Simulation summary

r²SCAN+rVV10 gives a-Al0.43Si0.21Hf0.18Ta0.18O1.875 (remark: a learned potential made the glass) a volumetric mass density of 5.23 g/cm³.

r²SCAN+rVV10 with HSE06 band edges predicts that As vacancy in Al4Sb3As (space group P-43m) (in the growth that favours it most) (remark: further charges may be stable) has a formation energy E_f of the defect with charge +3 for a Fermi level at the top of the valence band of 2.53 eV, a formation energy E_f of the defect with charge +2 for a Fermi level at the top of the valence band of 2.71 eV, a formation energy E_f of the defect with charge +1 for a Fermi level at the top of the valence band of 2.55 eV, a formation energy E_f of the defect with charge 0 for a Fermi level at the top of the valence band of 3.30 eV, a formation energy E_f of the defect with charge -1 for a Fermi level at the top of the valence band of 3.93 eV and a formation energy E_f of the defect with charge -2 for a Fermi level at the top of the valence band of 5.44 eV.